{"formula": "GaInS2", "sg": "R3m", "xc": "SCAN", "cell volume V (hexagonal axes, 12 atoms) [Å³]": 270.9}
{"formula": "Nb4Cu", "sg": "C2/m", "xc": "MACE-MPA-0 (machine-learned potential)", "cell volume V [Å³]": 171.9, "number of atoms in the cell": 10, "volume per atom [Å³]": 17.19}
{"formula": "Ta2TiC3", "sg": "Immm", "xc": "PET-OMAD-S (machine-learned potential)", "volume of the unit cell (Z = 2) [Å³]": 127.2, "volume per atom [Å³]": 10.60}
{"formula": "La2IrTe", "sg": "R-3m, rhombohedral", "xc": "r2SCAN+rVV10", "unit cell volume (hexagonal axes) [Å³]": 358.6, "number of atoms in the cell": 12}
{"formula": "BNbO4", "sg": "I41/amd", "xc": "GGA-PBE", "unit-cell volume (24 atoms) [Å³]": 217.9, "volume per atom [Å³]": 9.078}
{"formula": "Sr4SeS5", "sg": "Cm, monoclinic", "xc": "GGA-PBEsol", "conventional cell volume [Å³]": 501.7, "number of formula units Z": 2}
{"formula": "TlGa3Al2As6", "sg": "P3m1, trigonal", "xc": "GFN1-xTB (tight binding)", "unit cell volume (Z = 1) [Å³]": 297.4}
{"formula": "ordered Hf0.5Zr0.5N", "sg": "R-3m, rhombohedral", "xc": "rSCAN", "unit cell volume (hexagonal axes) [Å³]": 140.9, "number of atoms in the cell": 12}
{"formula": "Zr2WN", "sg": "P63/mmc", "xc": "MS-PBEl", "cell volume (Z = 2) [Å³]": 127.5}
{"formula": "monoclinic GaAlO3", "xc": "r2SCAN+rVV10", "unit-cell volume [Å³]": 195.4, "number of formula units Z": 4}
{"formula": "Ba3Er4O9", "sg": "R32, rhombohedral", "xc": "r2SCANh", "cell volume (hexagonal axes) [Å³]": 790.1, "number of atoms in the cell": 48, "volume per atom [Å³]": 16.46}
{"formula": "PbSiOSe2", "sg": "P212121, orthorhombic", "xc": "r2SCAN meta-GGA", "volume of the conventional unit cell (20 atoms) [Å³]": 501.9}
{"formula": "La2Rh4Ga3", "sg": "Cmce", "xc": "r2SCAN meta-GGA", "cell volume [Å³]": 653.8, "number of atoms in the cell": 36, "volume per atom [Å³]": 18.16}
{"formula": "Y2Nb3VGe4", "sg": "C222, orthorhombic", "xc": "PET-OMat-S (machine-learned potential)", "unit cell volume [Å³]": 384.5, "number of formula units Z": 2, "volume per atom [Å³]": 19.23}
{"formula": "PbSiCSn", "sg": "P3m1, trigonal", "xc": "GGA-PBE", "volume of the unit cell (Z = 2) [Å³]": 184.2}
{"formula": "AuCuSn2", "sg": "P-3m1", "xc": "SevenNet-0 (machine-learned potential)", "unit cell volume (4 atoms) [Å³]": 85.18}
{"formula": "pyrite-type PtSb2", "sg": "Pa-3, cubic", "xc": "MACE-MPA-0 (machine-learned potential)", "volume of the conventional unit cell (Z = 4) [Å³]": 281.4}
{"formula": "Ni4Pt4Cu6Sb5", "sg": "I-4, tetragonal", "xc": "r2SCAN meta-GGA", "cell volume V [Å³]": 563.9, "number of formula units Z": 2}
{"formula": "MgSc2CSb", "sg": "P4/mmm, tetragonal", "xc": "HSE06 hybrid DFT", "unit cell volume [Å³]": 89.64, "number of formula units Z": 1, "volume per atom [Å³]": 17.93}
{"formula": "Zr3Hf2TiGe2P", "sg": "Amm2, orthorhombic", "xc": "GGA-PBEsol", "unit-cell volume (Z = 2) [Å³]": 327.0}
{"formula": "SrGaGeH", "sg": "P3m1, trigonal", "xc": "GGA-PBEsol", "unit cell volume (4 atoms) [Å³]": 74.35}
{"formula": "sulvanite-type Cu3TaSe4", "sg": "P-43m, cubic", "xc": "r2SCAN meta-GGA", "volume of the conventional unit cell [Å³]": 181.4, "number of atoms in the cell": 8}
{"formula": "LiNbO3-type ZnTiO3", "sg": "R3c, rhombohedral", "xc": "r2SCANh", "unit cell volume (hexagonal axes) [Å³]": 305.1, "number of formula units Z": 6}
{"formula": "half-Heusler ZrCoSb", "sg": "F-43m, cubic", "xc": "vdW-DF3-opt2", "unit cell volume [Å³]": 222.5, "number of formula units Z": 4}
{"formula": "CsCuO2", "sg": "Cmcm, orthorhombic", "xc": "r2SCAN meta-GGA", "conventional cell volume [Å³]": 350.9, "number of atoms in the cell": 16, "volume per atom [Å³]": 21.93}
{"formula": "CsAuO2", "sg": "Cmcm, orthorhombic", "xc": "GGA-PBEsol", "cell volume V (Z = 4) [Å³]": 386.4, "volume per atom [Å³]": 24.15}
{"formula": "TaNb5W6", "sg": "Cm, monoclinic", "xc": "DFT-LDA", "unit cell volume (24 atoms) [Å³]": 389.1, "volume per atom [Å³]": 16.21}
{"formula": "Cu", "sg": "Fm-3m", "xc": "rSCAN", "unit cell volume [Å³]": 46.20, "number of atoms in the cell": 4}
{"formula": "triclinic CaGe2O5", "xc": "PET-OMat-S+D3(BJ) (machine-learned potential)", "cell volume (Z = 2) [Å³]": 184.9}
{"formula": "Sc4PdNi3", "sg": "R-3m", "xc": "MACE-MPA-0 (machine-learned potential)", "unit cell volume (hexagonal axes, 24 atoms) [Å³]": 396.8}
{"formula": "AlNbO4", "sg": "I-4m2, tetragonal", "xc": "AM05", "conventional cell volume (Z = 2) [Å³]": 138.5}
{"formula": "α-Zr", "sg": "P63/mmc", "xc": "GGA-PBE", "unit cell volume (2 atoms) [Å³]": 46.78}